Simulation summary

cesium(110) (Im-3m)/CaTi2O4(001) (Cmcm) by r2SCAN+rVV10 → work of interfacial separation 0.58 J m-2, shortest film–substrate distance 2.77 Å, work function of Cs minus that of CaTi2O4 -0.72 eV
P-3m1 ZrSe2(0001) on Pna21 CdP2(010) by r2SCAN+rVV10 → work of interfacial separation 0.34 J m-2, shortest film–substrate distance 2.69 Å, interface dipole potential 1.06 eV
gold(100) (Fm-3m)/RbLaS2(10-14) (R-3m), coincidence cell 3 by r2SCAN+rVV10 (remark: this method failed a lab check: work of separation) → work of interfacial separation 0.970 J m-2
P63/mcm Mn5Ge3(0001) on R-3m RbErO2(0001) by r2SCAN+rVV10 (remark: this method failed a lab check: work of separation) → work of interfacial separation 1.09 J m-2